Simulation summary

r²SCAN+rVV10 gives Rb3As2Cl9 (space group P-3m1) a volume of 27.6 Å³ per atom.

DFT (r2SCAN) gives γ2-Mn5Al8 a net magnetic moment of 0.28 μB per atom.

DFT (r2SCAN) predicts that Cr5Fe (space group Cmmm) has a plasma frequency of 2.35 eV, a rms Fermi velocity of 3.89 ×10⁵ m/s, a resistivity times mean free path of 39.8 ×10⁻¹⁶ Ω m², a lowest plasma frequency of 2.21 eV, a highest plasma frequency of 2.46 eV and a resistivity times mean free path along best axis of 34.3 ×10⁻¹⁶ Ω m².

DFT (r2SCAN) gives La2SiO5 (space group P21/c) a density of 5.46 g/cm³, an energy above competing phases of -35 meV/atom and a cohesive energy of 6.95 eV/atom.

DFT (r2SCAN) gives Li2SnP2O7 (space group P-1) a distance to the next valence band of 0.05 eV.

r²SCAN+U+rVV10 predicts that alpha-chromium(IV) fluoride has a calculated least direct gap of 1.50 eV.

HSE06 + SOC predicts that electrons in Sr2CaPN (space group P4/mmm) has a Seebeck coefficient at 600 K (doping 1e+18 per cm³) of -411 μV/K, a Seebeck coefficient at 600 K (doping 1e+19 per cm³) of -222 μV/K and a Seebeck coefficient at 600 K (doping 1e+20 per cm³) of -88 μV/K.

r²SCANh gives NiCoO3 (space group R3) a net magnetic moment of 0.20 μB per atom.